Computed values

We ran r²SCAN on MgCu14Ga [Amm2] and found that its closest Cu–Cu contact distance is 2.50 angstrom, its distance between the nearest copper and gallium atoms is 2.53 angstrom and its distance between the nearest magnesium and copper atoms is 2.55 angstrom.